AgYSSe (R3m) by LDA => lowest zone-center optical phonon frequency (negative if imaginary) 67.45 cm^-1
Ca2TeO5 (C2/c) by r²SCAN => highest phonon frequency ω_max 771 cm^-1, frequency of the uppermost LO branch as q → 0 771 cm^-1, average phonon frequency ⟨ω⟩ 363 cm^-1, Debye temperature θD from the average phonon frequency 695 K, width of the largest phonon bandgap 28 cm^-1, ZPVE 67.4 meV atom⁻¹